Computed values

ZnO (I4cm), -3% biaxial strain in the (110) plane
functional: r2SCAN meta-GGA
strain energy: 18.18 meV atom⁻¹
mean in-plane stress σ∥ (positive = tensile): -7.268 GPa

MoPd4Ag (Pmmm)
functional: r2SCAN meta-GGA
cell volume per atom: 15.2 A^3/atom

Sr2GaBiP (P21/m)
functional: r2SCAN+rVV10
spectral position of the reflectivity minimum: 580 nm
reflectivity at the dip wavelength: 31 %

Sr2CoSbO6 (P21/c)
functional: r2SCAN+U
energy offset ΔE to the next same-spin valence band: 0.04 eV

half-Heusler YPtSb(110) covered by cubic BP(110)
functional: r2SCAN+rVV10
ideal work of separation: 1.85 J/m^2
d_min (film–substrate): 2.30 Å
interface dipole: 1.45 eV

C10H10AgClN4O4S (P21212)
functional: HSE06 hybrid DFT
theoretical band gap: 3.99 eV

HfTiRhAg3 (P4mm)
functional: v2-sregTM
D(E) averaged from about 0.2 eV below to about 0.2 eV above EF: 0.498 states/eV per atom
spin polarisation in the vicinity of the Fermi level: 15.29 %
highest spin moment of any atom: 0.457 μB

C16H11Cl2CuN3O2 (P-1)
functional: r2SCAN+rVV10
electron effective mass for density of states calculations: 15 mₑ
effective density of states for electrons at T = 300 K: 1.5e+21 cm⁻³
splitting between the lowest CB and the next like-spin CB: 0.02 eV
density-of-states mass md* for holes: 13 mₑ
effective valence band density of states (300 K): 1.2e+21 cm⁻³
energy offset ΔE to the next same-spin valence band: 0.02 eV